DFT results

DFT-PBEsol run on tetragonal BaSi2SnZn (I-4m2) finished: cell volume per atom = 22.7 Å^3/atom